Simulation summary

1. tetragonal CsNbN$_{2}$ in I$\bar{4}$2d, No. 122: r2SCAN static dielectric constant ε$_{0}$ 17.8
2. rhombohedral CaMgP$_{2}$Se$_{6}$ in R3, No. 146: r²SCAN+rVV10 crystallographic density D$_{x}$ 3.92 g/cm^3, energy relative to competing phases 28 meV per atom, atomisation energy per atom 3.60 eV/atom
3. beta-NaAlO$_{2}$: r2SCAN formation energy -2.81 eV/atom; vs experiment: formation enthalpy -1133 kJ/mol (298 K)
4. SrTa2S4 in Imm2: r2SCAN net magnetic moment μ 0.00 μB/atom
5. Y3O3ICl2 in C2/m: r²SCAN+rVV10 formation energy -3.33 eV/atom
6. tetragonal ThTe$_{2}$ in I4$_{1}$/amd, No. 141: r²SCAN+rVV10 theoretical direct band gap 1.80 eV
7. CsAlF4 in P-62m: r2SCAN piezoelectric d coefficient for hydrostatic loading 0.0 pC/N, largest shear component of the piezoelectric tensor d$_{ij}$ 3.0 pC/N, largest squared coupling factor of the thickness-shear mode 0.3 %
8. orthorhombic Ba$_{3}$TiNb$_{2}$O$_{10}$ in Cmcm, No. 63: r2SCAN crystallographic density D$_{x}$ 5.88 g/cm^3, energy relative to competing phases 15 meV per atom, atomisation energy per atom 6.50 eV/atom
9. orthorhombic BaPdTe$_{2}$ in Cmcm, No. 63: r²SCAN+rVV10 net magnetic moment μ 0.00 μB/atom
10. V in Im-3m: PBE DOS within ~0.4 eV of E$_{F}$ 1.557 states/eV per atom
11. tetragonal Sc$_{3}$Hf$_{8}$Cu$_{8}$ in I4/mmm, No. 139: r2SCAN formation energy -0.17 eV/atom
12. tetragonal Rb$_{3}$MgH$_{5}$ in I4/mcm, No. 140: G0W0 with the Bethe-Salpeter equation (from r²SCAN) theoretical E$_{g}$^opt (G0W0+BSE) 4.99 eV, lowest direct excitonic transition energy from G₀W₀ and the Bethe–Salpeter equation 5.02 eV, theoretical E$_{b}$ of the optical-gap exciton 0.68 eV
13. hexagonal Mo$_{3}$B in P6$_{3}$22, No. 182: r2SCAN shear modulus G 112 GPa, tensile modulus 294 GPa
14. rhombohedral Li$_{3}$Nb$_{2}$S$_{4}$Cl in R$\bar{3}$m, No. 166: r2SCAN crystallographic density D$_{x}$ 3.88 g/cm^3, energy relative to competing phases 9 meV per atom, atomisation energy per atom 4.68 eV/atom
15. cubic Ba$_{2}$Sn in Fm$\bar{3}$m, No. 225: r²SCAN+rVV10 crystallographic density D$_{x}$ 4.46 g/cm^3, energy relative to competing phases 65 meV per atom, atomisation energy per atom 3.36 eV/atom
16. monoclinic SrNp$_{2}$O$_{6}$ in C2/c, No. 15: r2SCAN largest local moment 1.78 Bohr magnetons
17. tetragonal Na$_{3}$TmHg$_{2}$Pb$_{2}$ in P4/mmm, No. 123: PBEsol crystallographic density D$_{x}$ 8.51 g/cm^3, electronic density of states at the Fermi level N(E$_{F}$) 0.55 per eV per atom
18. tetragonal ScAlP$_{2}$ in P$\bar{4}$m2, No. 115: PBE electron effective mass m* 0.54 m₀
19. trigonal CdPbSnSe$_{3}$ in P3m1, No. 156: PBEsol softest optical mode frequency at q = 0 (negative if unstable) 55.37 1/cm
20. hexagonal TaAl$_{2}$ in P6$_{3}$/mmc, No. 194: r2SCAN crystallographic density D$_{x}$ 8.38 g/cm^3, atomisation energy per atom 5.31 eV/atom, electronic density of states at the Fermi level N(E$_{F}$) 0.636 per eV per atom
21. monoclinic Ca$_{2}$(CN$_{2}$)Cl$_{2}$ in C2/m, No. 12: r2SCAN formation energy -1.78 eV/atom
22. cubic NaCaPtH$_{6}$ in F$\bar{4}$3m, No. 216: r²SCAN with the coupling to phonons linear specific heat coefficient at the r2SCAN level 3.99 mJ/(mol K²)
23. hexagonal WB$_{2}$P$_{4}$ in P6$_{3}$mc, No. 186: r2SCAN crystallographic density D$_{x}$ 5.73 g/cm^3, energy relative to competing phases 28 meV per atom, atomisation energy per atom 5.26 eV/atom
24. monoclinic K$_{5}$Ti$_{3}$O$_{6}$F$_{5}$ in P2$_{1}$, No. 4: HSE06 theoretical direct band gap 2.80 eV